Simulation summary

Tm₄HgS₂ (Cmcm); r²SCAN; ρ_ph(300 K) along the best-conducting direction (r2SCAN): 40.43 uOhm cm